First-principles data

When Ga4B2N3As3 (space group Cm) is calculated with r2SCAN, the unit cell volume is 357.0 Å³ and the number of atoms in the cell is 24.
We ran HSEsol on H4B2O4 (space group P21/c, monoclinic) and found that its conventional cell volume is 380.0 Å³ and its number of atoms in the cell is 40.
We ran MACE-MPA-0 (machine-learned potential) on CdMn2ZnTe4 (space group Cm, monoclinic) and found that its cell volume (16 atoms) is 530.0 Å³.
When TiNbCu (space group P4/nmm, tetragonal) is calculated with BEEF-vdW, the unit cell volume is 95.19 Å³ and the number of formula units Z is 2.
We ran PET-OMAD-S (machine-learned potential) on Ag2CdSnSe3S (space group Pm, monoclinic) and found that its unit cell volume (Z = 1) is 211.4 Å³.
When AgCoScCl6 (space group P-31c, trigonal) is calculated with r2SCAN+U, the unit cell volume (Z = 2) is 416.3 Å³.
We ran r2SCAN on La2LuAl3 (space group P63/mmc, hexagonal) and found that its unit cell volume (Z = 2) is 304.1 Å³ and its volume per atom is 25.34 Å³.
We ran PBEsol on CdZn3Se3Te (space group P3m1, trigonal) and found that its unit cell volume is 200.3 Å³, its number of atoms in the cell is 8 and its volume per atom is 25.04 Å³.